Calculated properties

[r2SCAN+rVV10] Tl2HoInI6 (space group R3): electron band mass = 1.60 m0
[r²SCAN] NaMn(SeO4)2 (space group C2/m): NN Se–O separation = 1.61 Å, NN Mn–O separation = 1.87 Å, NN Na–O separation = 2.37 Å